PBEsol run on Ba2OsP2 (I4/mmm), at 4 GPa finished: magnetic moment = 0.0 μB per atom
r2SCAN+rVV10 run on monoclinic CsPbPuS3 (P2_1/m, no. 11) finished: electron band mass = 9.90 m_0
PBEsol run on Mg2Zn2SeTe3 (Cm), on the lattice of Mg2Zn2STe3 finished: lowest optical phonon frequency at Γ (imaginary shown as negative) = 33.52 cm⁻¹, orientationally averaged electronic relative permittivity εr,∞ = 6.926, orientationally averaged refractive index in the long-wavelength limit = 2.632
r²SCAN run on orthorhombic MgPRu (Pnma, no. 62) finished: 11 component of the elastic stiffness tensor in Voigt notation = 270 GPa, 12 component of the elastic stiffness tensor in Voigt notation = 85.7 GPa, 13 component of the elastic stiffness tensor in Voigt notation = 83.9 GPa, 22 component of the elastic stiffness tensor in Voigt notation = 263 GPa, 23 component of the elastic stiffness tensor in Voigt notation = 140 GPa, 33 component of the elastic stiffness tensor in Voigt notation = 276 GPa
r2SCAN+rVV10 run on amorphous Al55Si40B5 oxide (remark: a learned potential made the glass) finished: harmonic heat capacity at 500 K = 1.00 kJ/(kg K), harmonic heat capacity at 600 K = 1.06 kJ/(kg K)
r²SCAN run on triclinic NbP4Ta (P1, no. 1) finished: a = 3.295 Å, unit-cell edge length b = 4.729 Å, lattice parameter c = 6.824 Å, density ρ = 6.874 g/cc, average distance from each atom to its closest neighbor = 2.458 Å, average distance from P to its 6 nearest neighbors = 2.618 Å
r2SCAN+rVV10 run on Na3Tl3CaI8 (R-3m) finished: r.m.s. amplitude of thermal vibration of I along the c-axis at T = 298 K = 0.171 Å, 298 K rms displacement ⟨u_⊥c²⟩^(1/2) of iodine atoms = 0.168 Å
HSE12 run on trigonal SeTe5Zr3 (P3m1, no. 156), -1.6% (0001) biaxial strain finished: electronic DOS in a window of about ±0.2 eV centered on the Fermi energy = 0.140 states/eV per atom